Computed values

Crystal  Symmetry  Theory  Calculated band gap [eV]
KRuIO6  P312, no. 149  HSE06 hybrid DFT  1.87